1. Zn4SSe2Te (Amm2, orthorhombic): LDA volume of the conventional unit cell 355.6 Å³, number of formula units Z 2